Calculated properties

Task: estimate the r2SCAN meta-GGA result for intermetallic Ti₆PdBi₂ (P-62m).
Answer: DOS at EF 0.66 per eV per atom

Q: What does r2SCAN meta-GGA give for barium silver fluoride (BaAgF₆) (P-1)?
A: The magnetic moment per atom is 0.00 μB per atom.

Task: estimate the rVV10 result for Zr3S4Te2 (P3m1) (-3% biaxial strain in the (0001) plane, other dimensions held).
Answer: lowest zone-center optical phonon frequency (negative if imaginary) 23.76 cm⁻¹

Q: What does r2SCAN shifted to the HSE06 gap give for Zn(OH)F (Pnma)?
A: The threshold energy for direct absorption of 1 per micrometer is 5.25 eV, the calculated excess of the optical onset over the energy gap is 0.43 eV, the threshold energy for direct absorption of 10 per micrometer is 7.23 eV, the direct absorption coefficient at 589 nm is 0.00 per μm and the ideal solar cell efficiency η (thickness L = 0.5 μm, direct absorption) is 0.0 %.

Q: What does HSE06 hybrid DFT give for calcium magnesium fluoride (CaMg₂F₆) (C2/m)?
A: The clamped-ion dielectric permittivity ε(∞) is 1.89, the optical index n is 1.37, the birefringence is 0.016, the optical reflectivity at photon energies below Eg is 0.025 and the optical polarizability is 6.39 Å³ per formula unit.
Experiment gives CaMg2F6 (phase not stated) a refractive index of 1.405 (at 589 nm, least principal value).

Task: estimate the r2SCAN meta-GGA result for intermetallic WCrIr₆ (P-6m2).
Answer: Vzz(W) -6.41 ×10²¹ V/m², asymmetry parameter η of the W EFG tensor 0.00, Vzz(Cr) -0.39 ×10²¹ V/m², asymmetry parameter η of the Cr EFG tensor 0.00, magnitude of the Cr quadrupole coupling constant 1.42 MHz and highest Cr NQR frequency 0.710 MHz

Task: estimate the r2SCAN+rVV10 result for NiS₆Sb₂Sn (P2₁/c).
Answer: density 4.69 g cm⁻³, energy above the convex hull of competing phases 25 meV per atom and energy of cohesion 3.64 eV per atom

Task: estimate the a learned potential, on slabs that it relaxed and DFT didn't result for KSc2B2O2 (R-3m).
Answer: area-weighted surface energy of the Wulff shape (MLIP-relaxed slabs, no DFT relaxation) 1.00 J/m^2, surface area share of the dominant form in the equilibrium morphology (slabs relaxed by ML potential, not DFT) 46 %, flatness of the Wulff polyhedron based on surface slabs relaxed only with a machine-learned force field 2.29, elongation of the equilibrium crystal shape from slabs relaxed with a machine-learned potential rather than DFT 1 and Wulff particle sphericity Ψ (surface slabs relaxed by a machine-learning force field, not DFT) 0.78

Q: What does r2SCAN+rVV10 give for Cl₆OSZr (P2₁/c)?
A: The nearest-neighbour O–S distance is 1.47 Å, the nearest-neighbour S–Cl distance is 2.06 Å, the nearest-neighbour Zr–O distance is 2.27 Å and the nearest-neighbour Zr–Cl distance is 2.36 Å.

Q: What does r2SCAN+rVV10 give for wurtz-stannite Cu₂CdSiS₄(110) deposited on trigonal Pd₃P₂S₈(0001)?
A: The work of separation (WoS) is 0.10 J/m^2, the shortest film–substrate distance is 2.98 Å and the interface dipole Δ is 0.15 eV.

Task: estimate the r2SCAN+rVV10 with HSE06 band edges result for Au(111) on LaOBr(001) (matlockite structure).
Answer: Schottky barrier height for electrons 2.17 eV

Q: What does r2SCAN meta-GGA give for intermetallic FePd₂PtNi₄ (P2/m)?
A: The formation enthalpy is -0.07 eV per atom.

Task: estimate the r2SCAN meta-GGA result for zirconium chromium silicide (Zr₆CrSi₂) (P-62m).
Answer: DOS at EF 0.79 per eV per atom

Task: estimate the r2SCAN+rVV10 result for C₂₂H₂₀CuN₄O₆ (P-1).
Answer: 44 component of the elastic stiffness tensor in Voigt notation 3.3 GPa, 55 component of the elastic stiffness tensor in Voigt notation 9.0 GPa, 66 component of the elastic stiffness tensor in Voigt notation 21.5 GPa, 14 component of the elastic stiffness tensor in Voigt notation 0.8 GPa, 15 component of the elastic stiffness tensor in Voigt notation 2.7 GPa and 16 component of the elastic stiffness tensor in Voigt notation -0.5 GPa

Task: estimate the r2SCAN meta-GGA result for francium scandium oxide (FrScO₂) (Pna2₁).
Answer: formation energy relative to the convex hull 0.0 meV per atom, density 5.70 g cm⁻³ and E_form (SOC) -2.872 eV per atom

Task: estimate the DFT-LDA result for intermetallic Hf₂Mo (Cmcm).
Answer: DOS near EF (about ±0.2 eV) 1.122 states/eV per atom

Q: What does r2SCAN+rVV10 give for C8H12CuN6O6S2 (P21/c)?
A: The Vzz(Cu) is 5.91 ×10²¹ V/m², the asymmetry parameter η of the Cu EFG tensor is 0.84, the magnitude of the Cu quadrupole coupling constant is 31.4 MHz, the highest Cu NQR frequency is 17.5 MHz, the Vzz(S) is 15.1 ×10²¹ V/m² and the asymmetry parameter η of the S EFG tensor is 0.45.

Q: What does DD-RSH-CAM give for the Cl_S defect in orthorhombic S₂Si?
A: The (1+/0) thermodynamic transition level above the valence band edge is 2.65 eV, the (1+/0) thermodynamic transition level below the conduction band edge is 2.26 eV, the (0/1−) thermodynamic transition level above the valence band edge is 3.52 eV and the (0/1−) thermodynamic transition level below the conduction band edge is 1.39 eV.

Q: What does HISS give for Al₃Ga₂N₄P (R3m)?
A: The calculated band-gap energy is 0.00 eV.

Q: What does r2SCAN meta-GGA give for scandium zirconium indium oxide (Sc₂ZrInO) (P4/mmm)?
A: The magnitude of the Zr quadrupole coupling constant is 4.93 MHz, the highest Zr NQR frequency is 1.48 MHz, the Vzz(In) is 3.63 ×10²¹ V/m², the asymmetry parameter η of the In EFG tensor is 0.00, the magnitude of the In quadrupole coupling constant is 67.8 MHz and the highest In NQR frequency is 11.3 MHz.

Q: What does DFT (PBEsol) give for antiperovskite InLa₃O (Pm-3m) (+2.25% strain along [110], no Poisson relaxation)?
A: The lowest zone-center optical phonon frequency (negative if imaginary) is 78.79 cm⁻¹.

Q: What does r2SCAN meta-GGA give for calcium platinum silicide (CaPt₂Si₂) (I4/mmm)?
A: The absorptive part of the interband relative permittivity at 3 eV is 6.2 and the absorptive part of the interband relative permittivity at 5 eV is 6.8.

Q: What does r2SCAN meta-GGA give for intermetallic Ni₆Ga₅ (C2/m)?
A: The average volume of nickel atoms by Bader partitioning is 11.9 Å³ and the average volume of gallium atoms by Bader partitioning is 12.6 Å³.

Q: What does r2SCAN meta-GGA give for Ge₃TeZr₅ (P2₁/c)?
A: The formation enthalpy is -0.93 eV per atom.